triclinic Nb$_{2}$HfO$_{7}$ (P-1, No. 2) was studied in r2SCAN+rVV10, where its volume of the conventional unit cell (Z = 4) equals 402.4 Å³.
orthorhombic ZnMgCdO$_{3}$ (Cmc2$_{1}$, No. 36) was studied in DFT-PBEsol, where its volume of the conventional unit cell equals 314.1 Å³, its number of formula units Z equals 4 and its volume per atom equals 13.09 Å³.
Within DFT-PBEsol, tetragonal Al$_{2}$InGaN$_{4}$ (P4/mmm, No. 123) is found to have a volume of the conventional unit cell of 78.85 Å³ and a number of formula units Z of 1.
tetragonal Ru$_{2}$GeGa (P4/mmm, No. 123) was studied in DFT-PBEsol, where its volume of the conventional unit cell (4 atoms) equals 53.62 Å³.
ZrHfSiO6 (P2) was studied in DFT (LDA), where its volume of the conventional unit cell equals 183.0 Å³ and its number of atoms in the cell equals 9.
Pb5Cr2V2O16 (C2) was studied in r2SCAN+rVV10, where its volume of the conventional unit cell (Z = 2) equals 758.5 Å³ and its volume per atom equals 15.17 Å³.
Within DFT-r2SCAN, monoclinic NpBiNa$_{2}$O$_{6}$ (P2$_{1}$/c, No. 14) is found to have a volume of the conventional unit cell (20 atoms) of 281.6 Å³ and a volume per atom of 14.08 Å³.
Within DFT-r2SCAN, K2MnCl6 (Fm-3m) is found to have a volume of the conventional unit cell (Z = 4) of 911.5 Å³.
Within DFT-r2SCAN, rhombohedral PdIr$_{2}$Fe (R3m, No. 160) (remark: doubtful) is found to have a volume of the conventional unit cell (hexagonal axes) of 166.5 Å³, a number of atoms in the cell of 12 and a volume per atom of 13.87 Å³.
CrB-type ScSi was studied in vdW-DF3-opt2, where its volume of the conventional unit cell (Z = 4) equals 142.7 Å³.
LaRuRhP2 (I-4m2) was studied in DFT-HSE06, where its volume of the conventional unit cell (Z = 2) equals 175.3 Å³.
Ti3SiO8 (C2/c) was studied in r2SCAN+U, where its volume of the conventional unit cell equals 457.9 Å³ and its number of formula units Z equals 4.
Within DFT-r2SCAN, Ta48Ge15Sb (P1) is found to have a volume of the conventional unit cell of 1111 Å³ and a number of formula units Z of 1.
tetragonal Zn$_{6}$WTi (P4/mmm, No. 123) was studied in vdW-DF2, where its volume of the conventional unit cell equals 122.6 Å³ and its number of formula units Z equals 1.
tetragonal CuZrSiAs (P4/nmm, No. 129) was studied in revTPSS, where its volume of the conventional unit cell equals 126.1 Å³ and its number of atoms in the cell equals 8.
Within optB86b-vdW, monoclinic GeBrCl (Pc, No. 7) is found to have a volume of the conventional unit cell of 337.2 Å³ and a number of atoms in the cell of 12.
Within DFT-r2SCAN, monoclinic InCdBa (C2/m, No. 12) is found to have a volume of the conventional unit cell of 390.2 Å³, a number of atoms in the cell of 12 and a volume per atom of 32.52 Å³.
Within DFT-r2SCAN, Tl2TeI6 (P21/c) is found to have a volume of the conventional unit cell of 763.7 Å³ and a number of atoms in the cell of 18.
Within DFT-r2SCAN, orthorhombic Zn$_{2}$Gd (Imma, No. 74) is found to have a volume of the conventional unit cell (12 atoms) of 241.3 Å³.
Within DFT-r2SCAN, β-AlLi is found to have a volume of the conventional unit cell of 254.9 Å³ and a number of atoms in the cell of 16.
Zr6CO2 (P-31m) was studied in SevenNet-0 (machine-learned potential), where its volume of the conventional unit cell equals 149.2 Å³ and its number of atoms in the cell equals 9.
orthorhombic Ag$_{4}$LaBa (Pmmm, No. 47) was studied in DFT-r2SCAN, where its volume of the conventional unit cell (6 atoms) equals 161.5 Å³ and its volume per atom equals 26.91 Å³.
rhombohedral Mn$_{3}$La$_{4}$O$_{12}$ (R-3, No. 148) was studied in DFT-r2SCAN, where its volume of the conventional unit cell (hexagonal axes) equals 678.3 Å³ and its number of atoms in the cell equals 57.
Within DFT-PBEsol, monoclinic Au$_{3}$Rb$_{5}$S$_{4}$ (C2, No. 5) is found to have a volume of the conventional unit cell of 847.9 Å³, a number of formula units Z of 2 and a volume per atom of 35.33 Å³.